[hybrid DFT (HSE06)] HZO (space group #7), (Al_{Zr} + La_{Hf}) complex, an ordered alloy (remark: the host may rearrange around Al_Zr–La_Hf(+1); the host may rearrange around La_Hf(+1)): binding energy Eb for Al_{Zr} (q = 0) + La_{Hf} (q = +1) ⇌ (Al_{Zr}-La_{Hf}) (q = +1) (energy released on pairing) = 1.42 eV
[hybrid DFT (HSE06)] 4H-silicon carbide, (Cl_{C} + Oᵢ) complex: binding energy Eb for Fermi energy at the valence band edge (energy released on pairing) = -0.10 eV, binding energy Eb for Fermi energy at mid-gap (energy released on pairing) = 2.30 eV, binding energy Eb for Fermi energy at the conduction band edge (energy released on pairing) = 1.51 eV, binding energy Eb for neutral pair from neutral constituents (energy released on pairing) = 3.04 eV